Computed values

| compound | space group | method | unit cell volume [Å³] | number of atoms in the cell |
|---|---|---|---|---|
| AuCu3-type Sn₃Y | #221 | GGA-PBE | 105.4 | 4 |